Computed values

1. Al1 Co2 Nb1 (P4/mmm), in the unit cell of NbRu2Al: PBEsol lowest zone-center optical phonon frequency (negative if imaginary) 138.9 cm-1
2. As2 Ge1 Te4 (R3m): HSE06 calculated minimum direct energy gap 0.07 eV
3. In3 Pt1 Sr1 (I4mm): r2SCAN net magnetization 0.0 μB/atom
4. Mn1 O3 Si1 (Pbcn): r²SCAN+U ρ 3.73 g/cm³, energy above the lowest-energy combination of other phases 6 meV per atom; vs observed: Mn1 O3 Si1 (rhodonite, P-1): density 3.57 g/cm³ (natural mineral, Honshu, may contain Ca)